Calculated properties

ZrTiNb4 (P2/m)
functional: r2SCAN
single-crystal elastic constant C11: 189 GPa
single-crystal elastic constant C12: 122 GPa
single-crystal elastic constant C13: 109 GPa
single-crystal elastic constant C22: 179 GPa
single-crystal elastic constant C23: 107 GPa
single-crystal elastic constant C33: 194 GPa

Ga₂₃O₂₇N₅ (P1, #1)
functional: r2SCAN
formation energy per atom: -1.8 eV per atom

AlZr₂Ti (P4/mmm, #123)
functional: PBEsol
remark: without LO-TO splitting
highest Γ-point phonon frequency: 280 cm-1

Sr5V3O12F (P63/m)
functional: r2SCAN
static dielectric constant κ: 10

Rb₂Na₃TlI₆ (C2/m, #12)
functional: r2SCAN+rVV10
formation energy relative to the convex hull: 19 meV per atom
atomisation energy per atom: 2.75 eV per atom
volumetric mass density: 4.27 g cm⁻³
formation energy with SOC: -1.382 eV per atom

SnSiGe₂ (Pm, #6), +2% uniaxial strain along [010]
functional: HSE06
E_strained − E_unstrained: 3.475 meV per atom
uniaxial tensile stress (negative in compression): 2.211 GPa

PaHTeS (R3m, #160)
functional: r2SCAN+rVV10 shifted to the HSE06 gap
calculated absorption edge offset above Eg: 0.40 eV
direct absorption onset at α = 10 μm⁻¹: 2.19 eV
589 nm absorption coefficient due to k-conserving transitions: 3.2 per μm
ideal solar cell efficiency η (thickness L = 0.5 μm, direct absorption): 16.4 %

Li2CeUF8 (I-4)
functional: r2SCAN+U shifted to the HSE06 gap
calculated absorption edge offset above Eg: 0.00 eV
direct absorption onset at α = 10 μm⁻¹: 2.65 eV
589 nm absorption coefficient due to k-conserving transitions: 0.00 per μm
ideal solar cell efficiency η (thickness L = 0.5 μm, direct absorption): 4.7 %

Ba₂YGaTe₅ (Cmc2₁, #36)
functional: HSE06 with spin–orbit coupling
a-axis Seebeck coefficient αa (undoped, T = 600 K): -582 μV K⁻¹
a-axis Seebeck coefficient αa (undoped, T = 900 K): -428 μV K⁻¹
intrinsic Seebeck coefficient along the b axis at 600 K: 640 μV K⁻¹
intrinsic Seebeck coefficient along the b axis at 900 K: 538 μV K⁻¹
Seebeck coefficient along c at zero doping and T = 600 K: -365 μV K⁻¹
Seebeck coefficient along c at zero doping and T = 900 K: -238 μV K⁻¹

NbIr (P4/mmm, #123)
functional: N12
minimum optical phonon frequency ω_min at the Γ point (imaginary modes negative): 144.8 cm-1

MgRhIr₂ (Imm2, #44)
functional: r2SCAN
electrical resistivity along the a axis at 300 K: 7.2 μΩ cm
electrical resistivity along the b axis at 300 K: 20 μΩ cm
c-axis resistivity at 300 K: 12 μΩ cm

CrAsSiO (Pmmn), spins up-down-up-down
functional: MS0
total magnetic moment per atom: 0.0 μ_B/atom

LaCdIn₅ (P4/mmm, #123)
functional: SevenNet-0 (machine-learned potential)
remark: without LO-TO splitting
highest Γ-point phonon frequency: 121 cm-1

AgSb2Sn (P4mm)
functional: PET-OMat-S (machine-learned potential)
remark: without LO-TO splitting
highest Γ-point phonon frequency: 99 cm-1

Cu₂Au₅In (I4/mmm, #139)
functional: r2SCAN
5p orbital population per In atom (occupied states): 2.6
indium 5p band centre (filled states only, Fermi level at zero): -4.27 eV

Ba₂PtAuIn₄ (Amm2, #38)
functional: r2SCAN
orbital-resolved DOS at EF for Ba 5d (eV⁻¹ per Ba atom): 0.53
orbital-resolved DOS at EF for Pt 5d (eV⁻¹ per Pt atom): 0.25
orbital-resolved DOS at EF for Au 5d (eV⁻¹ per Au atom): 0.086
orbital-resolved DOS at EF for In 5s (eV⁻¹ per In atom): 0.072
orbital-resolved DOS at EF for In 5p (eV⁻¹ per In atom): 0.53

YB₂ (I4/mmm, #139)
functional: PBEsol
minimum optical phonon frequency ω_min at the Γ point (imaginary modes negative): 216.1 cm-1

AgTaS₃ (Cmcm, #63), point defect V_S, site 8f at 0 0.33 0.57, in the growth that favours it most
functional: r2SCAN with HSE06 band edges
remark: further charges may be stable
defect formation energy E^f for a mid-gap Fermi level: 0.85 eV

SrGa₂Bi (P2₁/m, #11)
functional: r2SCAN+rVV10
single-crystal elastic constant C46: -1.7 GPa

ZrSnSe₂Te₂ (P2/m, #10)
functional: rev-vdW-DF2
mean atomic volume: 30 A^3/atom

Rb2CoF4 (I4/mmm)
functional: r2SCAN+U
single-crystal elastic constant C11: 87.9 GPa
single-crystal elastic constant C12: 29.9 GPa
single-crystal elastic constant C13: 27.3 GPa
single-crystal elastic constant C33: 80.6 GPa
single-crystal elastic constant C44: 12.3 GPa
single-crystal elastic constant C66: 27.9 GPa

monolayer ZrSe2 on CoSi2(110)
functional: r2SCAN+rVV10
work of adhesion W_adh for rigid separation: 0.782 J m⁻²
interfacial spacing: 2.432 angstrom
WF of the contact: 5.053 eV
vacuum-level shift ΔE_vac upon sheet adsorption: -0.038 eV

Mg2FeIrO6 (R3)
functional: r2SCAN+U
principal component of the electric field gradient at the iron site: 2.70 ×10²¹ V/m²
Fe quadrupolar asymmetry parameter ηQ: 0.32

C₁₁H₁₁BrO₂S (Cc, #9)
functional: r2SCAN+rVV10
hole effective mass along [010]: 2.5 m₀
hole effective mass mh* at 7° to the [101] axis: 16 m₀

CrSnF₄ (I4₁md, #109)
functional: r2SCAN+U
magnitude of the Cr spin magnetic moment with spin-orbit coupling: 3.16 Bohr magnetons
total spin moment (SOC included): 4.00 μB per formula unit

Fe₃SnCd₂ (P4/mmm, #123), on the lattice of Fe3GaCd2
functional: PBEsol+DMFT
largest long-lived d-shell local moment in the paramagnetic state: 2.192 Bohr magnetons
largest instantaneous d-shell magnetic moment: 2.474 Bohr magnetons

SrW2O6 (C2/m)
functional: r2SCAN+U
remark: the magnetic order is undecided
site magnetic moment (max.): 0.45 Bohr magnetons
Js: 0.18 T
energy advantage of parallel spin alignment over the best alternative arrangement: 0.0 meV per magnetic atom

Cu4MnNiGe2S8 (Amm2)
functional: WC
remark: doubtful: it includes the strain energy of another functional's geometry
formation energy per atom: -0.4 eV per atom

monoclinic Ga₂O₃, point defect Tiᵢ
functional: r2SCAN with HSE06 band edges
remark: further charges may be stable
double donor level (1+/2+) above Ev: 4.06 eV
double donor level (1+/2+) below Ec: 0.12 eV

PdRhTiSe₄ (Cm, #8)
functional: r2SCAN
density of electronic states at εF: 0.52 per eV per atom

Ba2PuO5(OH) (P1)
functional: r2SCAN shifted to the HSE06 gap
direct absorption onset at α = 1 μm⁻¹: 3.23 eV
calculated absorption edge offset above Eg: 0.05 eV
direct absorption onset at α = 10 μm⁻¹: 3.52 eV
589 nm absorption coefficient due to k-conserving transitions: 0.00 per μm
ideal solar cell efficiency η (thickness L = 0.5 μm, direct absorption): 2.6 %

Cs₃TlCl₆ (P2₁/c, #14)
functional: r2SCAN+rVV10
5p orbital population per Cs atom (occupied states): 6.0
centroid of the occupied Cs 5p PDOS (E_VBM = 0): -5.83 eV
6s orbital population per Tl atom (occupied states): 1.0
centroid of the occupied Tl 6s PDOS (E_VBM = 0): -5.27 eV
6p orbital population per Tl atom (occupied states): 1.3
3p orbital population per Cl atom (occupied states): 5.6